Computed values

Compound	Space group	System	Method	Remark	Result
AgGe2As3	Cc	-	r²SCAN	-	compression modulus 64 GPa
SeS	P1	(001) in-plane biaxial strain of +1%	rev-vdW-DF2	doubtful: it relaxed to a cell whose proportions differ from the given one's by over 8%	me* 0.28 m_0
Pt2Rh3Ni3	Pmmm	-	r²SCAN	-	Ni–Pt nearest-neighbor distance 2.61 Å; Ni–Rh nearest-neighbor distance 2.63 Å; nearest-neighbour spacing d(Rh–Rh) 2.63 Å
SiCl2F3I	Cmce	at 0.5 GPa	rVV10	without LO-TO splitting	highest optical phonon frequency at Γ 960 cm^-1
SrSeO4	P21/c	point defect Sr(i), chemical potentials set by the host's decomposition products	r2SCAN with HSE06 band edges	further charges may be stable	E_form at the VBM (q = +2) -3.25 eV; E_form at the VBM (q = +1) 0.37 eV; E_form at the VBM (q = 0) 3.41 eV
Ag6AsPS8	Pm	ε_[100] = -1.6%, uniaxial	HSE	-	lowest optical-branch frequency at the BZ center (negative for an imaginary mode) 28.04 cm^-1
NiVLa2O6	R-3	(0001) in-plane biaxial strain of -0.5%	GGA-PBEsol	not the ground state	DOS within ~0.2 eV of EF 0.584 states/eV per atom; spin polarization ratio near the Fermi energy 44.43 %; maximum site-projected spin moment 1.357 μ_B; E_strain 0.660 meV atom⁻¹; mean in-plane stress (negative in compression) -1.496 GPa
Zr2VAg	P4/mmm	-	r²SCAN	-	real part of the dielectric function at 633 nm -0.71; imaginary dielectric function ε2(633 nm) 21